Calculated properties

r²SCAN+rVV10 gives BaZnAl (space group Cmcm) an energy above the hull (EAH) of 52 meV per atom, an E_coh per atom of 2.78 eV atom⁻¹, an electronic density of states at the Fermi level N(E_F) of 0.50 per eV per atom, a γ_band of 3.54 mJ/(mol K²) and a calculated density of 4.14 g cm⁻³.
DFT (r2SCAN) predicts that Ca₃N₂ (space group P6₃/mmc) has a wavenumber of the lowest-lying optical phonon at the Brillouin zone centre (negative if imaginary) of 86.57 cm⁻¹, an orientation-averaged linear thermal expansion coefficient α_L(300 K) of 7.405 ppm/°C, an in-plane (⊥ c) coefficient of linear thermal expansion at 300 K of 6.634 ppm/°C, a c-axis coefficient of thermal expansion (CTE) at 300 K of 8.946 ppm/°C, a Grüneisen coefficient at a temperature of 300 K of 0.853 and a molar heat capacity at constant pressure and 300 K of 107.60 J/(mol K). In the lab, Ca3N2 (Ia-3) shows a heat capacity of 26.89 cal/(mol K) (293 K).
r²SCAN+rVV10 gives PaI₅Br (space group Imm2) an energy above the hull (EAH) of 104 meV per atom, an E_coh per atom of 3.10 eV atom⁻¹, an electronic density of states at the Fermi level N(E_F) of 0.11 per eV per atom, a γ_band of 1.89 mJ/(mol K²), a calculated density of 4.72 g cm⁻³ and a DFT+SOC formation energy of -0.881 eV atom⁻¹.
PBEsol+DMFT predicts that ZrW2MoSe3S5 (space group Pm) has a Sommerfeld parameter γ of 6.96 mJ/(mol K²).
DFT (r2SCAN) predicts that CeCoSb2 (space group P4/nmm) has an energy above the hull (EAH) of 65 meV per atom, an E_coh per atom of 4.14 eV atom⁻¹, an electronic density of states at the Fermi level N(E_F) of 1.11 per eV per atom, a γ_band of 10.44 mJ/(mol K²), a calculated density of 7.85 g cm⁻³ and a DFT+SOC formation energy of -0.690 eV atom⁻¹.
DFT (r2SCAN) gives Au₃O₄ (space group P2₁/c) a C_V,m at 50 K of 38.5 J/(mol K), a C_V,m at 100 K of 70.0 J/(mol K), a C_V,m at 200 K of 116.2 J/(mol K), a C_V,m at 298 K of 141.4 J/(mol K), a C_V,m at 600 K of 164.5 J/(mol K) and a C_V,m at 1000 K of 170.8 J/(mol K).
DFT (r2SCAN) predicts that antifluorite Rh₂As has a C_V,m at 50 K of 16.2 J/(mol K), a C_V,m at 100 K of 43.5 J/(mol K), a C_V,m at 200 K of 64.2 J/(mol K), a C_V,m at 298 K of 69.6 J/(mol K), a C_V,m at 600 K of 73.5 J/(mol K) and a C_V,m at 1000 K of 74.4 J/(mol K).
DFT (r2SCAN) predicts that CaTiTaIr₂ (space group I4̄m2) has an energy above the hull (EAH) of 0.0 meV per atom, an E_coh per atom of 6.50 eV atom⁻¹, an electronic density of states at the Fermi level N(E_F) of 0.61 per eV per atom, a γ_band of 7.20 mJ/(mol K²), a calculated density of 10.85 g cm⁻³ and a DFT+SOC formation energy of -0.714 eV atom⁻¹.
DFT (r2SCAN) gives MoRuRhIr (space group Pmmm) an energy above the hull (EAH) of 73 meV per atom, an E_coh per atom of 6.33 eV atom⁻¹, an electronic density of states at the Fermi level N(E_F) of 0.56 per eV per atom, a γ_band of 5.24 mJ/(mol K²), a calculated density of 14.45 g cm⁻³ and a DFT+SOC formation energy of -0.212 eV atom⁻¹.
PBEsol+DMFT at 600 K gives Ba₂V₂O₅ (space group P4/mmm) a DMFT magnetic-ion character of the band-edge states (lesser of the two edge values, 0 if there is no gap or a broad band defines it) of 0.00 % and an electronic heat capacity coefficient by DMFT of 47.7 mJ/(mol K²).
DFT (r2SCAN) predicts that Mn₂Pd₉Te (space group P4/mmm) has an energy above the hull (EAH) of 41 meV per atom, an E_coh per atom of 4.11 eV atom⁻¹, an electronic density of states at the Fermi level N(E_F) of 0.74 per eV per atom, a γ_band of 21.0 mJ/(mol K²), a calculated density of 10.7 g cm⁻³ and a DFT+SOC formation energy of -0.300 eV atom⁻¹.
DFT (r2SCAN) predicts that YNiIn (space group P6̄2m) has an energy above the hull (EAH) of 3 meV per atom, an E_coh per atom of 4.27 eV atom⁻¹, an electronic density of states at the Fermi level N(E_F) of 0.88 per eV per atom, a γ_band of 6.27 mJ/(mol K²) and a calculated density of 7.26 g cm⁻³.
PBEsol+DMFT predicts that LaAuNiZn (space group R3m) has a Sommerfeld parameter γ of 6.368 mJ/(mol K²).
DFT (r2SCAN) predicts that Cs₂BiWO₄(PO₄) (space group Ibca) has a C_V,m at 50 K of 91 J/(mol K), a C_V,m at 100 K of 151 J/(mol K), a C_V,m at 200 K of 211 J/(mol K), a C_V,m at 298 K of 246 J/(mol K), a C_V,m at 600 K of 295 J/(mol K) and a C_V,m at 1000 K of 312 J/(mol K).
DFT (r2SCAN) predicts that V₂CoRh₅ (space group Pbam) has an energy above the hull (EAH) of 23 meV per atom, an E_coh per atom of 5.51 eV atom⁻¹, an electronic density of states at the Fermi level N(E_F) of 0.54 per eV per atom, a γ_band of 10.16 mJ/(mol K²) and a calculated density of 10.7 g cm⁻³.
r²SCAN+rVV10 gives glassy Te-Sb-Ge (33 at.% Sb and 31 at.% Ge, balance Te) (remark: a learned potential made the glass) a S_vib at T = 300 K of 5.52 k_B per atom and a zero-point vibrational energy of 20.8 meV per atom.
r²SCAN, quasi-harmonic to first order, at constant pressure, with the electrons' part, if any gives 2H-CuScO₂ a C_P (r²SCAN, T = 300 K) of 78.8 J/(mol K).
PBEsol+DMFT gives Nb₂MoZn (space group P4/mmm) a Sommerfeld parameter γ of 4.796 mJ/(mol K²).
r²SCAN+rVV10 gives amorphous Si56Ca44 oxide (remark: a learned potential made the glass) a S_vib at T = 300 K of 2.06 k_B per atom and a zero-point vibrational energy of 87.3 meV per atom.
PBEsol+DMFT gives HfCoPdIn (space group F4̄3m) a Sommerfeld parameter γ of 17.504 mJ/(mol K²).
DFT (r2SCAN) gives Sr₂Pt₄Sn₃As (space group P4̄m2) an energy above the hull (EAH) of 82 meV per atom, an E_coh per atom of 4.72 eV atom⁻¹, an electronic density of states at the Fermi level N(E_F) of 0.43 per eV per atom, a γ_band of 10.2 mJ/(mol K²), a calculated density of 10.19 g cm⁻³ and a DFT+SOC formation energy of -0.792 eV atom⁻¹.
PET-OMAD-S (machine-learned potential) predicts that Ca₂BiI (space group R3̄m) has a wavenumber of the lowest-lying optical phonon at the Brillouin zone centre (negative if imaginary) of 44.84 cm⁻¹, an orientation-averaged linear thermal expansion coefficient α_L(300 K) of 25.14 ppm/°C, an in-plane (⊥ c) coefficient of linear thermal expansion at 300 K of 27.42 ppm/°C, a c-axis coefficient of thermal expansion (CTE) at 300 K of 20.57 ppm/°C, a Grüneisen coefficient at a temperature of 300 K of 1.593 and a molar heat capacity at constant pressure and 300 K of 100.80 J/(mol K).
PBEsol+DMFT predicts that RhAl₅ (space group P3̄m1) has a Sommerfeld parameter γ of 6.972 mJ/(mol K²).
r²SCAN+rVV10 predicts that In4Se3S (space group P63mc) has a C_V,m at 50 K of 79.2 J/(mol K), a C_V,m at 100 K of 139.2 J/(mol K), a C_V,m at 200 K of 179.2 J/(mol K), a C_V,m at 298 K of 189.6 J/(mol K), a C_V,m at 600 K of 196.8 J/(mol K) and a C_V,m at 1000 K of 198.4 J/(mol K).